vdW-DF run on L12 Fe3Al finished: net moment = 6.98 μB per formula unit
r2SCAN+rVV10 run on 1T-MnSe2 (space group P-3m1, No. 164) finished: net moment = 3.03 μB per formula unit
r2SCAN run on tetragonal CaCo2As2 (space group I4/mmm, No. 139) finished: net moment = 1.65 μB per formula unit
r2SCAN run on tetragonal Rh2CoAl3 (space group P4/mmm, No. 123) finished: net moment = 0.47 μB per formula unit
BEEF-vdW run on cubic Mo3Fe (space group Pm-3n, No. 223) (remark: other calculations of this phase find no net moment) finished: net moment = 2.23 μB per formula unit
PBE run on GaSCl (space group P-421m) finished: net moment = 0.00 μB per formula unit
r2SCAN+U run on rhombohedral LiAl2Mo3O8 (space group R-3m, No. 166) finished: net moment = 0.00 μB per formula unit
LAK run on trigonal Mn2RuC6P6 (space group P-31m, No. 162) (remark: not the ground state) finished: net moment = 10.00 μB per formula unit
r2SCAN run on monoclinic SrOs2O6 (space group C2/m, No. 12) finished: net moment = 0.00 μB per formula unit
LDA run on trigonal KBiF6 (space group P-31c, No. 163) finished: net moment = 0.00 μB per formula unit
r2SCAN run on tetragonal Ti5GeSi2 (space group I4/mcm, No. 140) finished: net moment = 0.00 μB per formula unit
r2SCAN run on CaMgAl4 (space group F-43m) finished: net moment = 0.00 μB per formula unit
r2SCAN run on Gd2Ge2O7 (space group Fd-3m) finished: net moment = 0.00 μB per formula unit
rVV10 run on CuC4N2H4Cl2 (space group C2/m) (remark: other calculations of this phase find no net moment) finished: net moment = 1.00 μB per formula unit
r2SCAN run on orthorhombic CuSi (space group Cmcm, No. 63) finished: net moment = 0.00 μB per formula unit
r2SCAN run on monoclinic Zr3Be2B4 (space group C2/m, No. 12) finished: net moment = 0.00 μB per formula unit
r2SCAN run on monoclinic K2Cu3InF12 (space group C2/m, No. 12) finished: net moment = 0.00 μB per formula unit
r2SCAN run on tetragonal Li7Mg4Bi5 (space group I-4, No. 82) finished: net moment = 0.00 μB per formula unit
r2SCAN+U run on triclinic CuMn2V3(PO4)6 (space group P1, No. 1) finished: net moment = 0.00 μB per formula unit
PBEsol run on YMgCd2 (space group Fm-3m) finished: net moment = 0.00 μB per formula unit
PBEsol run on cubic MgMo2Se4 (space group Fd-3m, No. 227) (remark: not the ground state) finished: net moment = 5.32 μB per formula unit
r2SCAN run on Cs2MgBr2Cl2 (space group I4/mmm) finished: net moment = 0.00 μB per formula unit
r2SCAN run on hexagonal YNi3Cu2 (space group P6/mmm, No. 191) finished: net moment = 0.00 μB per formula unit
r2SCAN run on orthorhombic HoPtGe2 (space group Immm, No. 71) (remark: 4f moments left out) finished: net moment = 0.00 μB per formula unit